At the r2SCAN+D3(BJ) level, PdTeIBr (P21/m) shows a unit cell volume of 229.0 Å³ and a number of atoms in the cell of 8.

At the r2SCAN+rVV10 level, ThRu3C (Pm-3m) shows a unit cell volume (5 atoms) of 73.95 Å³.

According to SG4, NbSiW (Pnma) has a unit cell volume of 183.7 Å³ and a number of atoms in the cell of 12.

According to HSE06, AlMgN3Si (Cc) has a unit cell volume of 252.0 Å³ and a number of atoms in the cell of 24.

At the WC level, BiCl6Rb (R-3m) shows a unit cell volume (hexagonal axes) of 795.6 Å³ and a number of atoms in the cell of 24.

According to GFN1-xTB (tight binding), Al4As3P (P-43m) has a unit cell volume of 172.4 Å³ and a number of formula units Z of 1.

According to r2SCAN, Ca9Sn3O2 (P-3m1) has a unit cell volume (Z = 1) of 348.9 Å³ and a volume per atom of 24.92 Å³.

At the vdW-DF-cx level, AuBe5-type Ni5Zr shows a unit cell volume (Z = 4) of 290.6 Å³ and a volume per atom of 12.11 Å³.